DFT-r2SCAN gives the (310) surface of Hf2ZrN4 (space group Fd-3m) a specific surface energy of 1.63 J/m^2. DFT-r2SCAN gives the (100) surface of Hf6Pd7Al16 (space group Fm-3m) a specific surface energy of 1.84 J/m^2. r2SCAN+rVV10 gives the (100) surface of KTlGeTe5 (space group I4/mcm) a specific surface energy of 0.26 J/m^2. r2SCAN+rVV10 predicts that the AlCuLa (10$\bar{1}$1) surface (space group P$\bar{6}$2m, hexagonal) has a specific surface energy of 1.35 J/m^2. DFT-r2SCAN gives the Pt$_{3}$Si$_{4}$ (20$\bar{3}$) surface (space group C2/m, monoclinic) a specific surface energy of 1.15 J/m^2. DFT-r2SCAN predicts that the PtV$_{11}$ (001) surface (space group Immm, orthorhombic) (6.2 Å film) has a specific surface energy of 3.16 J/m^2. EAM (force field) predicts that the NiCoFe$_{2}$ (110) surface (space group Pmmm, orthorhombic) (6.1 Å film) has a specific surface energy of 1.59 J/m^2. DFT-r2SCAN predicts that the RuZr$_{4}$Si$_{4}$ (111) surface (space group C2/m, monoclinic) has a specific surface energy of 2.13 J/m^2. DFT-r2SCAN predicts that the BeRe$_{2}$ (100) surface (space group I4/mcm, tetragonal) has a specific surface energy of 4.03 J/m^2. DFT-r2SCAN gives the (10-10) surface of SrPt5 (space group P6/mmm) (ending in half a plane of SrPt over Pt) a specific surface energy of 1.66 J/m^2. GAM gives the (100) surface of U2Co2Al (space group P4/mbm) (14.0 Å film) (remark: doubtful: it includes the strain energy of another functional's geometry) a specific surface energy of 1.86 J/m^2. DFT-r2SCAN gives the CoCrSi (013) surface (space group Pnma, orthorhombic) a specific surface energy of 2.53 J/m^2. r2SCAN+rVV10 predicts that the TlKBr$_{4}$ (010) surface (space group Pnna, orthorhombic) (outermost layer a half-occupied layer of K, subsurface Br) has a specific surface energy of 0.22 J/m^2. DFT-PBEsol gives the Y$_{4}$SiAs$_{2}$Se (100) surface (space group I$\bar{4}$m2, tetragonal) (5.7 Å film) a specific surface energy of 0.78 J/m^2. DFT-r2SCAN predicts that the (11-1) surface of Ca2Pd2Ga (space group C2/c) (ending in Ga over Ca) has a specific surface energy of 0.96 J/m^2. DFT-r2SCAN gives the (0001) surface of RbSnBi (space group P63mc) (remark: may be polar) a specific surface energy of 0.55 J/m^2. r2SCAN+SOC predicts that the TiCuGe (001) surface (space group I4/mmm, tetragonal) (13.0 Å film) (remark: doubtful: it includes the strain energy of another functional's geometry) has a specific surface energy of 1.60 J/m^2. BLYP predicts that the VZrSb (001) surface (space group I4/mmm, tetragonal) (14.3 Å film) (remark: doubtful: it includes the strain energy of another functional's geometry) has a specific surface energy of 0.72 J/m^2. DFT-r2SCAN gives the Al$_{3}$Si$_{2}$C$_{2}$N$_{3}$ (10$\bar{1}$4) surface (space group R3m, rhombohedral) (remark: may be polar) a specific surface energy of 3.26 J/m^2. DFT-r2SCAN predicts that the (010) surface of BeAl3As3S (space group Pmn21) has a specific surface energy of 0.46 J/m^2. r2SCAN+rVV10 gives the (0001) surface of Li5F2 (space group R-3m) (remark: perhaps lowered by a distortion) a specific surface energy of 0.87 J/m^2. DFT-r2SCAN predicts that the ordered MgSe$_{0.5}$S$_{0.5}$ (11$\bar{2}$0) surface (space group R3m, rhombohedral) has a specific surface energy of 0.58 J/m^2. DFT-r2SCAN predicts that the (001) surface of La3Mg7Sn4 (space group C2/m) has a specific surface energy of 0.83 J/m^2. DFT-r2SCAN predicts that the AuBi$_{7}$Ag$_{8}$Cs$_{16}$Cl$_{48}$ (001) surface (space group I4/mmm, tetragonal) has a specific surface energy of 0.21 J/m^2.